First-principles data

Crystal	Symmetry	Theory	Result
orthorhombic CoPtZn6	Fmmm, no. 69	r²SCAN	hull distance 93 meV atom⁻¹; crystal binding energy relative to isolated atoms 2.57 eV/atom; total DOS at the Fermi energy 0.27 per eV per atom; bare Sommerfeld coefficient 5.12 mJ/(mol K²); crystallographic density Dx 9.81 g/cm^3; spin-orbit-corrected formation energy per atom -0.159 eV/atom
cubic Ba4Ga3Si20	Pm-3n, no. 223	r²SCAN	hull distance 8 meV atom⁻¹; crystal binding energy relative to isolated atoms 4.30 eV/atom; total DOS at the Fermi energy 0.59 per eV per atom; bare Sommerfeld coefficient 37.3 mJ/(mol K²); crystallographic density Dx 3.87 g/cm^3
tetragonal LaZn2InAl	I-4m2, no. 119	r²SCAN	hull distance 16 meV atom⁻¹; crystal binding energy relative to isolated atoms 3.07 eV/atom; total DOS at the Fermi energy 0.29 per eV per atom; bare Sommerfeld coefficient 3.40 mJ/(mol K²); crystallographic density Dx 6.46 g/cm^3
Co2PdRhSe6	R3	r²SCAN	hull distance 73 meV atom⁻¹; crystal binding energy relative to isolated atoms 3.74 eV/atom; total DOS at the Fermi energy 0.38 per eV per atom; bare Sommerfeld coefficient 8.9 mJ/(mol K²); crystallographic density Dx 7.30 g/cm^3